At the r2SCAN level, alpha-Li₄Zn(PO₄)₂ shows an electron mass parallel to the b-axis of 0.62 m_0, an electron effective mass m_e* at 3° from c of 0.64 m_0 and a m_n* at 3° to the bc-plane normal of 0.68 m_0.
According to r2SCAN+rVV10, Tl₂GeTe₅ in P4/mbm has an elastic constant C11 of 37.6 GPa, an elastic constant C12 of 20.2 GPa, an elastic constant C13 of 15.3 GPa, an elastic constant C33 of 65.6 GPa, an elastic constant C44 of 10.2 GPa and an elastic constant C66 of 15.7 GPa.
According to r2SCAN, Co2MnAl in Fm-3m has a width of the photon-energy range with indefinite permittivity of 0.00 eV, a CIELAB chroma of 8, a lightness in CIE L*a*b* colour space of 74, a CIE a* of 0.00, a b* (yellowness/blueness) of -8 and a lowest plasma energy ħω_p over all polarisations of 2.32 eV.
At the r2SCAN+rVV10 level, BaCaSnCl₆ in P3̄1c shows an occupied Cl 3p band centre relative to the VBM of -2.38 eV.